DFT results

ScMn3Ni6Cu6 (R3, No. 146) by r²SCAN => unit-cell volume (hexagonal axes, 48 atoms) 595.1 Å³